formula  functional  direct absorption edge (α = 10 μm⁻¹) [eV]  linear absorption coefficient (direct transitions, 589 nm) [per μm]  ideal solar cell efficiency η (thickness L = 0.5 μm, direct absorption) [%]
cubic perovskite KMgH₃  r2SCAN shifted to the HSE06 gap  6.27  0.00  0.0